First-principles data

crystal	symmetry	theory	remark	net moment per formula unit [μB]
G-phase Mg6Ni16Si7	-	DFT (r2SCAN)	-	0.00
Rb2Na4MgSc4HfO12	Pmma, #51	hybrid DFT (HSE06)	-	0.00
LiIn2AlCl6	P-3m1, #164	r2SCAN+rVV10	-	0.00
RbTl3O5	Pnma	r2SCANh	-	0.00
ErPS4	I41/amd, #141	hybrid DFT (HSE06)	another spin order may be lower	3.0
FeGa2Se4	I-4, #82	DFT (r2SCAN)	-	0.00
Ta4NbFe	C2/m, #12	DFT (r2SCAN)	another spin order may be lower	0.54
AgCoF3	C2/c, #15	r2SCAN+U	-	0.00
Cs2AsF5	I4mm, #107	DFT (r2SCAN)	-	0.00
NiGa2S4	C2/m, #12	PBEsol+U+SOC	-	0.00
Fe6Co	R-3m, #166	r2SCAN+rVV10	-	17.42
Fe5CoPt4	Pmmm, #47	vdW-DF2	-	16.04
CaCe3Se4	Cmmm, #65	hybrid DFT (HSE06)	another spin order may be lower	3.33
PtPdCo4	F-43m, #216	DFT (PBEsol)	another spin order may be lower	7.84
Sc4TaN5	P63/mmc, #194	r2SCAN+rVV10	-	0.00
Zr3Ge2N2	R-3m, #166	DFT (r2SCAN)	-	0.00
NaPd2PtCd2	P4/mmm, #123	DFT (r2SCAN)	-	0.00
NbPd	P4/mmm	DFT (r2SCAN)	-	0.00
Cd5MnSe2Te4	Cm, #8	DFT (PBE)	another spin order may be lower	5.00
Na2Cu(CO3)(PO4)	P21/m, #11	DFT (r2SCAN)	-	0.00
PbHgP2Se6	Pc	DFT (r2SCAN)	-	0.00
RbTaCl6	R-3	r2SCAN+rVV10	-	0.00
IrSiS3	R-3, #148	r2SCAN+rVV10	-	0.00
triclinic BiNbO4	-	hybrid DFT (HSE06)	-	0.00